Simulation summary

Zr2TiNi3PdAs4 in Pm, No. 6 by r2SCAN meta-GGA → mean Bader atomic volume of zirconium 13.7 Å³, mean Bader atomic volume of titanium 10.7 Å³, mean Bader atomic volume of nickel 13.0 Å³, mean Bader atomic volume of palladium 18.9 Å³, mean Bader atomic volume of arsenic 20.7 Å³
huanzalaite (magnesium wolframate), gap: HSE06, wavelength: 1000, thickness: 500 by r2SCAN with independent particles and HSE06's gap, at 1000 nm → sub-direct-gap refractive index n(1000 nm) 2.10, birefringence at 1000 nm (if below the direct band gap) 0.102
BaNi9As5 in P6_3/mmc, No. 194 by r2SCAN meta-GGA → Ba 5d partial density of states at the Fermi level per eV per Ba atom 0.58, Ni 3d partial density of states at the Fermi level per eV per Ni atom 0.68, As 4s partial density of states at the Fermi level per eV per As atom 0.021, As 4p partial density of states at the Fermi level per eV per As atom 0.39
KAgSe in P4/nmm, No. 129 by r2SCAN+rVV10 and r2SCAN → average LO phonon energy 18 meV
Fe3Al in I4/mmm by r2SCAN meta-GGA → colour parameter L* 78, CIELAB a* (+ red, − green) 2, yellowness (b*) 2, CIELAB chroma 3
hexagonal beta-cuprous thiocyanate by HSE06 hybrid DFT → optical dielectric constant 4.03, index of refraction 2.01, birefringence Δn 0.469, normal-incidence reflectance below the band gap 0.112, electronic polarizability 8.13 Å³ per formula unit
Ge6S3Se2Te in C2/m, No. 12 by DFT (PBEsol) → V/N 21.2 Å3/atom
SiSe2 (silicon(IV) selenide) in P2_1/c, No. 14, Si-on-Se antisite defect (Si_{Se}), Wyckoff 4e, x = 0.49, y = 0.19, z = 0.73 by r2SCAN+rVV10 with HSE06 band edges → number of unpaired electrons (q = +2) 0.00, number of unpaired electrons (q = +1) 1, number of unpaired electrons (q = 0) 0.00, number of unpaired electrons (q = -1) 1, number of unpaired electrons (q = -2) 0.00
Cu2Au3Al in Cmmm, No. 65 by r2SCAN meta-GGA → plasma energy ħω_p 7.61 eV, r.m.s. Fermi speed 11.0 ×10⁵ m/s, ρλ 9.58 ×10⁻¹⁶ Ω m², lowest plasma frequency ωp 7.43 eV, ωp,max 7.71 eV, figure of merit ρλ along the optimal transport axis 9.16 ×10⁻¹⁶ Ω m²
interface of Al0.375Ga0.625As0.875Sb0.125 with Ge, (110) orientation, at the in-plane lattice constant of Ge by HSE06 with spin–orbit coupling (remark: this method failed a lab check: barrier for electrons) → CBO (Ge relative to Al0.375Ga0.625As0.875Sb0.125) -0.280 eV
CaLaFeMoO6 in Pc by HSE06 hybrid DFT → calculated direct gap Eg^dir 1.27 eV
Ca2BiVO6 in Cmc21, Bi on Ca's site, in the growth that favours it most by r2SCAN with HSE06 band edges → E_form (EF at midgap) 0.30 eV
W2OF8 in P1, No. 1 by r2SCAN+U+rVV10 → Weiss constant θ -233 K
VRh in Pmma, No. 51 by r2SCAN meta-GGA → near-Fermi-level density of states (DOS, window half-width ≈ 0.2 eV) 1.337 states/eV per atom, average Fermi velocity 2.909 10⁵ m/s
PdF4 in Fdd2 by r2SCAN meta-GGA → elastic stiffness C44 23.6 GPa, elastic stiffness C55 19.0 GPa, elastic stiffness C66 41.5 GPa
Cs2GaNpBr6 in C2/m, No. 12 by r2SCAN+U → net magnetization 0.40 Bohr magnetons per atom
Ta2RuSi2 in P4/mbm, No. 127 by r2SCAN meta-GGA → real part of the dielectric function at 633 nm 18, imaginary dielectric function ε2(633 nm) 24
MgTiPd2Cu2Al2 in P-4m2 by r2SCAN meta-GGA → plasma energy ħω_p 4.42 eV, r.m.s. Fermi speed 5.33 ×10⁵ m/s, ρλ 14.4 ×10⁻¹⁶ Ω m², lowest plasma frequency ωp 4.02 eV, ωp,max 4.61 eV, figure of merit ρλ along the optimal transport axis 13.7 ×10⁻¹⁶ Ω m²
C6H8MnN10O2 in Aea2 by r2SCAN+rVV10 → main component Vzz of the EFG tensor at Mn 2.40 ×10²¹ V/m², (Vxx − Vyy)/Vzz at the Mn site 0.22, magnitude of CQ(Mn) 19.2 MHz, Mn NQR frequency ν_NQR (highest line) 5.70 MHz, main component Vzz of the EFG tensor at O -14.0 ×10²¹ V/m², (Vxx − Vyy)/Vzz at the O site 0.49
Y2OsB6 in Pbam, No. 55 by r2SCAN meta-GGA → B–B nearest-neighbor distance 1.72 Å, closest Os–B contact distance 2.34 Å, closest Y–B contact distance 2.60 Å
AgZn3InS5 in P1, No. 1 by r2SCAN meta-GGA → n(In 5p) per atom summed over filled states 1.5, n(S 3p) per atom summed over filled states 5.1, barycentre of the filled part of the S 3p band referenced to the valence band edge Ev -2.83 eV
Y2C electride in R-3m, -1.6% biaxial strain in the (0001) plane by BEEF-vdW (remark: without LO-TO splitting) → highest Γ-point phonon frequency 396 cm⁻¹
B2PAs in P-4m2, No. 115, pressurized to 8 GPa by DFT-LDA → calculated minimum direct energy gap 1.249 eV
Mg2CdO3 in Cc, No. 9 by r2SCAN meta-GGA → cv at 298 K 0.548 J/(g K)
TaW5 in P-3m1, No. 164 by DFT (PBEsol) → V/N 16.0 Å3/atom
Ta5Cu in Cmmm by r2SCAN meta-GGA → lowest optical phonon frequency at Γ (imaginary shown as negative) 88.56 cm⁻¹
Pb4Sn2Ta2O13 in Imm2 by r2SCAN meta-GGA → V/N 14.3 Å3/atom
Hf3Co2Rh in P4/mmm, No. 123 by r2SCAN with spin–orbit coupling → anisotropy constant K 0.30 MJ/m³, magneto-crystalline anisotropy energy E_MCA 0.091 meV per magnetic atom, anisotropy field Ba 2.5 T, magnetic hardness parameter κ 2.06, theoretical (BH)_max 18 kJ/m³, spin magnetization 0.30 T
SrZnIn2 in Cmcm, No. 63 by r2SCAN meta-GGA → V/N 26.5 Å3/atom
Hf3Te in P1 by r2SCAN meta-GGA → cell length a 5.595 Å, unit-cell parameter b 8.410 Å, c-axis length 8.410 Å
CrPd6Au in P4/mmm, No. 123 by r2SCAN meta-GGA → volume dependence of the magnetic moment, ∂ln m/∂ln V 0.73, bulk modulus under hydrostatic loading 172 GPa
NdFeO3 (neodymium ferrite) in Pnma, No. 62 by r2SCAN+U → largest sphere-integrated spin magnetic moment (4f moments omitted) 3.93 Bohr magnetons, average spin splitting within 1 eV below the valence band maximum 0.010 eV, mean spin splitting ⟨ΔEs⟩ of the empty bands (lowest 1 eV) 0.004 eV, energy difference E_non-AM − EAM between the most stable non-altermagnetic and altermagnetic orders 32 meV per magnetic atom